First-principles data

## tetragonal HfZrCu2Ge4 (P4mm)
DFT-r2SCAN results
bare intraband plasma frequency ħω_p: 4.69 eV
lowest of the three principal unscreened plasma energies: 3.64 eV
energy of the lowest-lying plasmon: 17.87 eV
αs (opaque sample): 42 %
daylight transmittance of a 10 nm film: 20 %
width of the hyperbolic region: 0.00 eV

## orthorhombic TiCuAu2 (Pmmn)
DFT-r2SCAN results
bare intraband plasma frequency ħω_p: 4.16 eV
lowest of the three principal unscreened plasma energies: 3.51 eV
energy of the lowest-lying plasmon: 11.10 eV
αs (opaque sample): 44 %
daylight transmittance of a 10 nm film: 29 %
width of the hyperbolic region: 0.00 eV

## La2Pd3AgAl4 (P-4m2)
DFT-r2SCAN results
bare intraband plasma frequency ħω_p: 4.32 eV
lowest of the three principal unscreened plasma energies: 3.11 eV
energy of the lowest-lying plasmon: 12.43 eV
−ε′/ε″ (633 nm): 0.79
αs (opaque sample): 34 %
daylight transmittance of a 10 nm film: 37 %

## orthorhombic Bi2HfF11 (Ibam)
DFT-r2SCAN results
bare intraband plasma frequency ħω_p: 1.52 eV
lowest of the three principal unscreened plasma energies: 0.30 eV
energy of the lowest-lying plasmon: 1.80 eV
transparency bandwidth above the plasmon resonance: 1.93 eV
αs (opaque sample): 81 %
daylight transmittance of a 10 nm film: 95 %

## orthorhombic SnBi (Fmmm)
r²SCAN+rVV10 results
bare intraband plasma frequency ħω_p: 7.62 eV
lowest of the three principal unscreened plasma energies: 6.31 eV
energy of the lowest-lying plasmon: 13.93 eV
−ε′/ε″ (633 nm): 1.3
αs (opaque sample): 19 %
daylight transmittance of a 10 nm film: 21 %

## tetragonal Ca2Pd3InGa4 (P-4m2)
DFT-r2SCAN results
bare intraband plasma frequency ħω_p: 5.26 eV
lowest of the three principal unscreened plasma energies: 3.48 eV
energy of the lowest-lying plasmon: 12.60 eV
−ε′/ε″ (633 nm): 1.4
αs (opaque sample): 28 %
daylight transmittance of a 10 nm film: 42 %

## orthorhombic SrCoZn (Imma)
DFT-r2SCAN results
bare intraband plasma frequency ħω_p: 3.73 eV
lowest of the three principal unscreened plasma energies: 2.97 eV
energy of the lowest-lying plasmon: 11.14 eV
−ε′/ε″ (633 nm): 0.16
αs (opaque sample): 41 %
daylight transmittance of a 10 nm film: 27 %

## tetragonal Mg2PdAu4 (I4/mmm)
DFT-r2SCAN results
bare intraband plasma frequency ħω_p: 4.75 eV
lowest of the three principal unscreened plasma energies: 4.49 eV
−ε′/ε″ (633 nm): 0.84
αs (opaque sample): 30 %
daylight transmittance of a 10 nm film: 28 %
width of the hyperbolic region: 0.00 eV

## antiperovskite Ni3InN
DFT-r2SCAN results
bare intraband plasma frequency ħω_p: 3.04 eV
αs (opaque sample): 56 %
daylight transmittance of a 10 nm film: 38 %
mean imaginary dielectric constant ε₂ due to interband transitions at wavelengths of 800 to 2500 nm: 21

## NbAl2 (Cmcm)
DFT-r2SCAN results
bare intraband plasma frequency ħω_p: 4.13 eV
lowest of the three principal unscreened plasma energies: 3.32 eV
energy of the lowest-lying plasmon: 17.75 eV
αs (opaque sample): 47 %
daylight transmittance of a 10 nm film: 24 %
width of the hyperbolic region: 0.00 eV

## cubic TiNiPtGa (F-43m)
DFT-r2SCAN results
bare intraband plasma frequency ħω_p: 3.88 eV
energy of the lowest-lying plasmon: 15.08 eV
αs (opaque sample): 48 %
daylight transmittance of a 10 nm film: 23 %
mean imaginary dielectric constant ε₂ due to interband transitions at wavelengths of 800 to 2500 nm: 28

## tetragonal NbV2Ga2 (P4/mbm)
DFT-r2SCAN results
bare intraband plasma frequency ħω_p: 2.84 eV
lowest of the three principal unscreened plasma energies: 2.10 eV
energy of the lowest-lying plasmon: 18.92 eV
αs (opaque sample): 44 %
daylight transmittance of a 10 nm film: 20 %
width of the hyperbolic region: 0.00 eV

## tetragonal CaYPd5P2 (P4/mmm)
DFT-r2SCAN results
bare intraband plasma frequency ħω_p: 3.09 eV
lowest of the three principal unscreened plasma energies: 2.32 eV
energy of the lowest-lying plasmon: 12.04 eV
−ε′/ε″ (633 nm): 0.22
αs (opaque sample): 42 %
daylight transmittance of a 10 nm film: 24 %

## tetragonal CrMnAl4 (P4/mmm)
DFT-r2SCAN results
bare intraband plasma frequency ħω_p: 4.17 eV
lowest of the three principal unscreened plasma energies: 1.75 eV
energy of the lowest-lying plasmon: 18.03 eV
αs (opaque sample): 47 %
daylight transmittance of a 10 nm film: 22 %
width of the hyperbolic region: 0.24 eV

## monoclinic Ba2Pd2Zn (C2/c)
DFT-r2SCAN results
bare intraband plasma frequency ħω_p: 2.79 eV
lowest of the three principal unscreened plasma energies: 2.18 eV
energy of the lowest-lying plasmon: 21.17 eV
−ε′/ε″ (633 nm): 0.25
αs (opaque sample): 47 %
daylight transmittance of a 10 nm film: 40 %

## monoclinic Zr2Te3 (C2/c)
r²SCAN+rVV10 results
bare intraband plasma frequency ħω_p: 3.50 eV
lowest of the three principal unscreened plasma energies: 2.47 eV
energy of the lowest-lying plasmon: 17.34 eV
αs (opaque sample): 56 %
daylight transmittance of a 10 nm film: 40 %
width of the hyperbolic region: 0.00 eV